According to r2SCAN+rVV10, Al2 Ca1 H16 N8 [Pc] has a unit cell volume of 473.6 Å³ and a number of atoms in the cell of 54.
According to SCAN+rVV10, Fe1 Ge1 Ru1 Ti1 [F-43m] has a unit cell volume of 204.0 Å³ and a number of formula units Z of 4.